Compound; Space group; Method; Result
rubidium gallium chloride (Rb2GaCl7); P21/m, #11; hybrid DFT (HSE06); "volume of the unit cell (Z = 2) 678.0 Å³; volume per atom 33.90 Å³"
SnGeSe2; R-3m, #166; DFT (r2SCAN); "volume of the unit cell (hexagonal axes) 295.2 Å³; number of atoms in the cell 12; volume per atom 24.60 Å³"
V4AuSiC2; P-6m2; SevenNet-l3i5 (machine-learned potential); volume of the unit cell (Z = 1) 95.75 Å³
cesium beryllium arsenide (CsBeAs); C2/m, #12; r2SCAN+rVV10; "volume of the unit cell 342.1 Å³; number of formula units Z 4"